First-principles data

Y5Al3C4 (P4/mbm)
functional: r2SCAN meta-GGA
vibrational contribution to the entropy at 50 K: 14 J/(mol K)
vibrational contribution to the entropy at 100 K: 67 J/(mol K)
vibrational contribution to the entropy at 200 K: 180 J/(mol K)
vibrational contribution to the entropy at 298 K: 272 J/(mol K)
vibrational contribution to the entropy at 600 K: 461 J/(mol K)
vibrational contribution to the entropy at 1000 K: 610 J/(mol K)